Computed values

Crystal	Symmetry	Case	Functional	Result
Co3NiCu2	Pm	-	r2SCAN	theoretical bandgap 0.00 eV
ZrTi3Mn6Co2	P3m1	double counting: fixed, bands: pbesol, kelvin: 600	PBEsol+DMFT at 600 K with a fixed double counting, paramagnetic	charge gap of the paramagnetic DMFT solution 0.0 eV; m*/m_band (DMFT) 2.78; Sommerfeld parameter γ per f.u. in dynamical mean-field theory (DMFT) 141.6 mJ/(mol K²); largest dynamically screened local magnetic moment along a single axis in the paramagnetic phase (DMFT) 1.78 Bohr magnetons; largest equal-time local moment along one axis in DMFT 2.67 Bohr magnetons